Simulation summary

* Cs2SnCl4 (space group Aea2): r²SCAN+rVV10 net magnetic moment 0.00 μB/formula unit
* TaWC2 (space group Imm2): r2SCAN meta-GGA magnetic moment 0.26 μB/formula unit
* CoGa3 (space group P4_2/mnm): DFT (PBE) total magnetic moment 0.00 μB/formula unit
* AuCu3-type TbAl3: r2SCAN meta-GGA (remark: 4f moments left out) magnetic moment 0.00 μB per formula unit
* TlAgSe2 (space group P-31m): rev-vdW-DF2 magnetic moment 0.00 μB per formula unit
* Ti13Ge2O30 (space group Pmmm): r2SCAN meta-GGA net moment 0.00 μB/formula unit
* TaCo (space group Pm-3m): r2SCAN meta-GGA total spin moment 1.85 μB/formula unit
* Y11N13 (space group P4/mmm): r2SCAN meta-GGA net magnetic moment 0.00 μB/formula unit
* HfCo3Si2 (space group C2/m): r2SCAN meta-GGA magnetic moment per formula unit 0.00 μB
* Cs2WS4 (space group Ama2): r²SCAN+rVV10 magnetic moment 0.00 μB/formula unit
* NiReF6 (space group I4/m): PBE+U net moment 0.00 μB/formula unit
* Tl2CePuS4 (space group P2/m): r²SCAN+rVV10 magnetic moment per formula unit 0.00 μB
* PbBiTe3 (space group R3m): optB86b-vdW net magnetisation 0.00 μB per formula unit
* Pd5SnSi (space group P4/mmm): r2SCAN meta-GGA net moment 0.00 μB/formula unit
* EuPO4 (space group P21/c): r2SCAN meta-GGA total spin moment 6.0 μB per formula unit
* Mg3Ag4Sn5 (space group P-43m): DFT (PBE) total spin moment per formula unit 0.00 μB
* Cu2Mn(PO4)2 (space group P1): r²SCAN+U total spin moment 0.00 μB per formula unit
* GaGeTe3 (space group R-3): r²SCAN+rVV10 magnetic moment 0.00 μB per formula unit
* IrCo2Ag (space group R-3m): DFT (PBEsol) (remark: another spin order may be lower) total spin moment 3.29 μB/formula unit
* BaRu2Ga2 (space group Fddd): DFT (PBEsol) total spin moment 0.00 μB per formula unit
* YPdGa2 (space group Cmcm): r2SCAN meta-GGA magnetic moment 0.00 μB/formula unit
* NaBaP7 (space group P21/m): r²SCAN+rVV10 total spin moment 0.00 μB/formula unit
* Ba2NiIrO6 (space group Fm-3m): r²SCAN+U net magnetic moment 0.00 μB per formula unit
* KCuMnF6 (space group P-1): r2SCAN meta-GGA total spin moment 0.00 μB/formula unit